Compound; Method; Remark; Result
I4/mmm Pt2Si(101) on Im-3m W(110); r2SCAN+rVV10; -; "work of separation 3.85 J/m²; shortest distance across 2.56 Å; contact potential 0.0953 eV"
rhombohedral Sb2TeSe2(0001) covered by cubic SrF2(111), fit 2; r2SCAN+rVV10; -; "work of separation 0.229 J/m²; shortest distance across 3.06 Å"
tetragonal Bi2O2Se(112) covered by hexagonal TiSe(10-10); r2SCAN+rVV10; this method failed a lab check: work of separation; work of separation 0.941 J/m²
trigonal MgO2H2(0001) covered by rhombohedral Ga2O3(0001); r2SCAN+rVV10; -; "work of separation 1.12 J/m²; shortest distance across 1.72 Å; interface dipole 3.12 eV"
cubic BAs(110) covered by cubic Sc3InN(100); r2SCAN+rVV10; this method failed a lab check: work of separation; work of separation 2.15 J/m²
bilayer YAgP2Se6; r2SCAN+rVV10; this method failed a lab check: work of separation; work of separation 0.251 J/m²
Bi(0001) on ZnF2(100) (rutile structure); r2SCAN+rVV10; this method failed a lab check: a work of adhesion's change between two substrates; "work of separation 0.25 J/m²; work of adhesion (at most twice the metal's surface energy) 0.25 J/m²; contact angle 101 degrees"
La(111) deposited on B-terminated aluminium diboride-type HfB2(0001); r2SCAN+rVV10; -; "work of separation 4.62 J/m²; work of adhesion (at most twice the metal's surface energy) 1.70 J/m²; contact angle 0 degrees; spacing 2.05 Å"
chalcopyrite AgInTe2(110) covered by tetragonal MoO2(100); r2SCAN+rVV10; this method failed a lab check: work of separation; work of separation 0.172 J/m²
cubic SrO(100) covered by face-centered cubic Al(100); r2SCAN+rVV10; this method failed a lab check: work of separation; work of separation 0.910 J/m²
tetragonal NiF2(100) covered by tetragonal InGaSb2(100) [zincblende (110)]; r2SCAN+rVV10; -; "work of separation 0.71 J/m²; shortest distance across 2.09 Å; interface dipole -0.99 eV"
B1 LiH(100) covered by hexagonal NbN(10-10); r2SCAN+rVV10; this method failed a lab check: work of separation; work of separation 1.31 J/m²
tetragonal BaTiO3(100) covered by trigonal MgI2(01-11); r2SCAN+rVV10; -; "work of separation 0.871 J/m²; shortest distance across 2.16 Å; interface dipole 1.23 eV"
tetragonal InBi(001) covered by NaCl-type GdSb(100); r2SCAN+rVV10; -; "work of separation 0.46 J/m²; shortest distance across 3.40 Å; contact potential -0.31 eV"
Pm-3m NbIr3(111) on P-3m1 HfS2(0001); r2SCAN+rVV10; this method failed a lab check: work of separation; work of separation 1.36 J/m²
cubic ZrOS(100) covered by trigonal Ag2F(10-10); r2SCAN+rVV10; this method failed a lab check: work of separation; work of separation 2.32 J/m²
Fd-3m La2Zr2O7(110) on F-43m ZnSe(110); r2SCAN+rVV10; -; "work of separation 0.699 J/m²; shortest distance across 1.95 Å; interface dipole -1.50 eV"
Ca(001) on Mo2B(101) (CuAl2 structure); r2SCAN+rVV10; -; "work of separation 2.19 J/m²; work of adhesion (at most twice the metal's surface energy) 1.10 J/m²; contact angle 0 degrees; spacing 2.13 Å"
Cu(111) deposited on orthorhombic perovskite-type SrSnO3(001); r2SCAN+rVV10; this method failed a lab check: a work of adhesion's change between two substrates; "work of separation 1.52 J/m²; work of adhesion (at most twice the metal's surface energy) 1.52 J/m²; contact angle 100 degrees"
Tl(0001) deposited on Fe2P-type Pd2Si(11−21); r2SCAN+rVV10; -; "work of separation 1.49 J/m²; work of adhesion (at most twice the metal's surface energy) 0.94 J/m²; contact angle 0 degrees; spacing 2.10 Å"
monoclinic MnPS3(001) covered by hexagonal GaS(0001); r2SCAN+rVV10; -; "work of separation 0.274 J/m²; shortest distance across 3.75 Å; interface dipole 0.0337 eV"
orthorhombic Ag2SO4(001) covered by rhombohedral YOF(0001); r2SCAN+rVV10; -; "work of separation 0.57 J/m²; shortest distance across 2.25 Å; interface dipole -0.18 eV"
Pa-3 PtP2(110) on P31c Ge3N4(10-10); r2SCAN+rVV10; -; "work of separation 2.20 J/m²; shortest distance across 1.70 Å; interface dipole -0.0599 eV"
tetragonal BAsO4(100) covered by cubic YSb(100); r2SCAN+rVV10; this method failed a lab check: work of separation; work of separation 0.45 J/m²
hexagonal BaAgP(10-10) covered by sodalite-type Ca4Al6O13(100); r2SCAN+rVV10; -; "work of separation 1.19 J/m²; shortest distance across 2.39 Å; interface dipole -1.64 eV"
HfO2(001) (Pbca) covered by anti-Ruddlesden-Popper Na4OI2(001); r2SCAN+rVV10; -; "work of separation 0.528 J/m²; shortest distance across 2.34 Å; interface dipole -0.980 eV"
rhombohedral Sb2Te3(0001) covered by rhombohedral Bi2Te2Se(0001); r2SCAN+rVV10; -; "work of separation 0.318 J/m²; shortest distance across 3.92 Å"
orthorhombic Ca2Ge(100) covered by fcc Cu(111), fit 2; r2SCAN+rVV10; this method failed a lab check: work of separation; work of separation 1.31 J/m²
Cmcm SnSe(010) on P63/mmc InGaO3(11-20); r2SCAN+rVV10; -; "work of separation 0.966 J/m²; shortest distance across 2.30 Å; interface dipole 0.106 eV"
hexagonal perovskite Ba5Nb4O15(0001) covered by rhombohedral InF3(01-12); r2SCAN+rVV10; -; "work of separation 0.298 J/m²; shortest distance across 2.78 Å; interface dipole -0.133 eV"
monoclinic Zn2V2O7(110) covered by cubic Ar(100); r2SCAN+rVV10; -; "work of separation 0.169 J/m²; shortest distance across 3.29 Å; interface dipole -0.279 eV"
rhombohedral MgAl2Se4(0001) covered by orthorhombic ScSi(001); r2SCAN+rVV10; this method failed a lab check: work of separation; work of separation 0.31 J/m²